Simulation summary

Task: estimate the r2SCAN+rVV10 result for chalcopyrite MgSnSb2 (at 300 K).
Answer: lattice thermal conductivity (a) 7.8 W/(m K), lattice thermal conductivity (b) 7.8 W/(m K) and lattice thermal conductivity (c) 7.9 W/(m K)

Q: What does r²SCAN give for La2O(CN2)2 (space group C2/c) (at 300 K)?
A: The lattice thermal conductivity is 3.5 W/(m K), the isotopically pure lattice thermal conductivity is 3.5 W/(m K), the lattice thermal conductivity in 100 nm grains is 2.5 W/(m K), the lattice thermal diffusivity is 1.7 mm²/s, the isochoric heat capacity is 2.10 MJ/(m³ K) and the heat capacity weighted anharmonic linewidth percent of frequency is 2.5.

Q: What does r2SCAN+U give for MnP2O6 (space group C2/c) (at 600 K)?
A: The lattice thermal conductivity (a) is 1.6 W/(m K), the lattice thermal conductivity (b) is 1.4 W/(m K) and the lattice thermal conductivity (c) is 4.3 W/(m K).

Task: estimate the r2SCAN+U+rVV10 result for NiCo5O12 (space group P-1) (at 300 K).
Answer: lattice thermal conductivity 140 W/(m K), isotopically pure lattice thermal conductivity 140 W/(m K), lattice thermal conductivity in 100 nm grains 61 W/(m K), lattice thermal diffusivity 48 mm²/s, isochoric heat capacity 2.82 MJ/(m³ K) and heat capacity weighted anharmonic linewidth percent of frequency 0.27

Task: estimate the r²SCAN result for Gd2Ge2O7 (space group P4_12_12) (at 300 K).
Answer: lattice thermal conductivity (a) 3.2 W/(m K), lattice thermal conductivity (b) 3.2 W/(m K) and lattice thermal conductivity (c) 3.6 W/(m K)

Task: estimate the r²SCAN result for zeta-V2O5 (space group C2/m) (at 600 K).
Answer: lattice thermal conductivity 2.7 W/(m K), isotopically pure lattice thermal conductivity 2.7 W/(m K), lattice thermal conductivity in 100 nm grains 2.3 W/(m K), lattice thermal diffusivity 0.92 mm²/s, isochoric heat capacity 2.98 MJ/(m³ K) and heat capacity weighted anharmonic linewidth percent of frequency 6.2

Q: What does r2SCAN+rVV10 give for Ba3SrCa2Te6 (space group C2/m) (at 600 K)?
A: The lattice thermal conductivity (a) is 2.2 W/(m K), the lattice thermal conductivity (b) is 2.1 W/(m K) and the lattice thermal conductivity (c) is 2.0 W/(m K).

Q: What does r2SCAN+U give for MgNiPdF6 (space group P4_2nm) (at 300 K)?
A: The lattice thermal conductivity (a) is 7.5 W/(m K), the lattice thermal conductivity (b) is 7.5 W/(m K) and the lattice thermal conductivity (c) is 8.8 W/(m K).

Task: estimate the r²SCAN result for BaRhSbO6 (space group P312) (at 600 K).
Answer: lattice thermal conductivity (a) 2.9 W/(m K), lattice thermal conductivity (b) 2.9 W/(m K) and lattice thermal conductivity (c) 1.4 W/(m K)

Task: estimate the r²SCAN result for Mg2SnS4 (space group Pnma) (at 300 K).
Answer: lattice thermal conductivity 2.7 W/(m K), isotopically pure lattice thermal conductivity 2.8 W/(m K), lattice thermal conductivity in 100 nm grains 1.9 W/(m K), lattice thermal diffusivity 1.6 mm²/s, isochoric heat capacity 1.71 MJ/(m³ K) and heat capacity weighted anharmonic linewidth percent of frequency 2.2

Q: What does r²SCAN give for Sr3Mg2Cu2As4 (space group P-3m1) (at 600 K)?
A: The lattice thermal conductivity (a) is 2.2 W/(m K), the lattice thermal conductivity (b) is 2.2 W/(m K) and the lattice thermal conductivity (c) is 1.6 W/(m K).

Task: estimate the r²SCAN result for CuPdO2 (space group Pmna) (at 300 K).
Answer: lattice thermal conductivity (a) 58 W/(m K), lattice thermal conductivity (b) 58 W/(m K) and lattice thermal conductivity (c) 63 W/(m K)

Q: What does r²SCAN give for Bi2MgPdO6 (space group P21/c) (at 600 K)?
A: The lattice thermal conductivity (a) is 2.3 W/(m K), the lattice thermal conductivity (b) is 1.7 W/(m K) and the lattice thermal conductivity (c) is 2.1 W/(m K).

Q: What does r2SCAN+rVV10 give for Sr4SnTe5 (space group I4) (at 300 K)?
A: The lattice thermal conductivity is 3.1 W/(m K), the isotopically pure lattice thermal conductivity is 3.1 W/(m K), the lattice thermal conductivity in 100 nm grains is 2.3 W/(m K), the lattice thermal diffusivity is 2.7 mm²/s, the isochoric heat capacity is 1.12 MJ/(m³ K) and the heat capacity weighted anharmonic linewidth percent of frequency is 1.8.

Q: What does r2SCAN+rVV10 give for BaAg2ZrS4 (space group I222) (at 300 K)?
A: The lattice thermal conductivity is 0.66 W/(m K), the isotopically pure lattice thermal conductivity is 0.67 W/(m K), the lattice thermal conductivity in 100 nm grains is 0.58 W/(m K), the lattice thermal diffusivity is 0.42 mm²/s, the isochoric heat capacity is 1.56 MJ/(m³ K) and the heat capacity weighted anharmonic linewidth percent of frequency is 6.7.

Q: What does r²SCAN give for HfZrGe2O8 (space group I-4m2) (at 300 K)?
A: The lattice thermal conductivity (a) is 11 W/(m K), the lattice thermal conductivity (b) is 11 W/(m K) and the lattice thermal conductivity (c) is 12 W/(m K).

Q: What does r2SCAN+rVV10 give for In2Se3 (space group Cc) (at 600 K)?
A: The lattice thermal conductivity is 1.0 W/(m K), the isotopically pure lattice thermal conductivity is 1.0 W/(m K), the lattice thermal conductivity in 100 nm grains is 0.82 W/(m K), the lattice thermal diffusivity is 0.74 mm²/s, the isochoric heat capacity is 1.41 MJ/(m³ K) and the heat capacity weighted anharmonic linewidth percent of frequency is 4.8.

Q: What does r²SCAN give for LiNbO3-type ZnGeO3 (at 600 K)?
A: The lattice thermal conductivity (a) is 5.0 W/(m K), the lattice thermal conductivity (b) is 5.0 W/(m K) and the lattice thermal conductivity (c) is 5.2 W/(m K).

Task: estimate the r2SCAN+rVV10 result for Sr4Te3Se (space group P2/c) (at 600 K).
Answer: lattice thermal conductivity 2.7 W/(m K), isotopically pure lattice thermal conductivity 2.7 W/(m K), lattice thermal conductivity in 100 nm grains 2.1 W/(m K), lattice thermal diffusivity 2.3 mm²/s, isochoric heat capacity 1.17 MJ/(m³ K) and heat capacity weighted anharmonic linewidth percent of frequency 2.8

Q: What does r²SCAN give for γ-Ca2SiO4 (space group Pnma) (at 600 K)?
A: The lattice thermal conductivity (a) is 2.8 W/(m K), the lattice thermal conductivity (b) is 4.2 W/(m K) and the lattice thermal conductivity (c) is 4.6 W/(m K).

Task: estimate the r2SCAN+rVV10 result for CdI2-type SiS2 (space group P-3m1) (at 300 K).
Answer: lattice thermal conductivity (a) 36 W/(m K), lattice thermal conductivity (b) 36 W/(m K) and lattice thermal conductivity (c) 2.9 W/(m K)

Task: estimate the r²SCAN result for CuAlCr4S8 (space group F-43m) (at 300 K).
Answer: lattice thermal conductivity 14 W/(m K), isotopically pure lattice thermal conductivity 15 W/(m K), lattice thermal conductivity in 100 nm grains 5.6 W/(m K), lattice thermal diffusivity 7.0 mm²/s, isochoric heat capacity 2.06 MJ/(m³ K) and heat capacity weighted anharmonic linewidth percent of frequency 0.70

Q: What does r²SCAN give for NdSeF (space group P4/nmm) (at 600 K)?
A: The lattice thermal conductivity is 2.2 W/(m K), the isotopically pure lattice thermal conductivity is 2.2 W/(m K), the lattice thermal conductivity in 100 nm grains is 1.9 W/(m K), the lattice thermal diffusivity is 1.0 mm²/s, the isochoric heat capacity is 2.09 MJ/(m³ K) and the heat capacity weighted anharmonic linewidth percent of frequency is 5.3.

Task: estimate the r²SCAN result for pyrochlore Nd2Pt2O7 (at 600 K).
Answer: lattice thermal conductivity 6.7 W/(m K), isotopically pure lattice thermal conductivity 6.7 W/(m K), lattice thermal conductivity in 100 nm grains 3.9 W/(m K), lattice thermal diffusivity 2.2 mm²/s, isochoric heat capacity 2.98 MJ/(m³ K) and heat capacity weighted anharmonic linewidth percent of frequency 3.0